Simulation summary

FeNb₂ in I4/mmm was studied in HISS, where its density of states within about 0.4 eV of the Fermi energy equals 0.412 states/eV per atom, its spin polarization P close to the Fermi level equals 13.65 % and its largest local magnetic moment (spin contribution) equals 2.606 μB. Within DFT (r2SCAN), IrPdGe2 in P21/m is found to have an avg. Im ε_inter for λ from 800 to 2500 nm of 27.